formula  symmetry  case  theory  third-order force as a percentage of the second-order force for classical thermal displacements  % of heat-carrying phonon scattering from 4ph processes  coherence contribution to lattice thermal conductivity in percent
intermetallic Co2Al9  P21/c  calculated at 300 K  r2SCAN meta-GGA  16  5  10
K2Ti(IO3)6  R-3  calculated at 600 K  r2SCAN meta-GGA  23  16  57
strontium zinc cobalt fluoride SrZnCoF6  P-31c  calculated at 300 K  r2SCAN+U  25  11  13
lanthanum magnesium zinc phosphide LaMg2ZnP3  P63/mmc  calculated at 600 K  r2SCAN meta-GGA  27  11  4
Li3Sc(BO3)2  P21/c  calculated at 600 K  r2SCAN meta-GGA  20  18  29
Se2S  C2  calculated at 300 K  r2SCAN+rVV10  19  12  3
inverse spinel magnesium gallium oxide  Imma  calculated at 600 K  r2SCAN meta-GGA  22  6  5
lanthanum aluminum oxide (LaAlO3)  Cmcm  calculated at 600 K  r2SCAN meta-GGA  20  10  26
Rb4SiTe4  P42/nmc  at 300 K  r2SCAN+rVV10  25  10  18
intermetallic ScNbCo2Bi2  Pmn21  calculated at 300 K  r2SCAN meta-GGA  13  4  1
lithium cobalt(II) phosphate (LiCoPO4)  C2/c  calculated at 600 K  r2SCAN+U  20  14  17
Ba2ZnSbP  P21/m  calculated at 300 K  r2SCAN+rVV10  21  12  4
Sr3Fe2O5  Immm  at 600 K  r2SCAN+U  22  13  21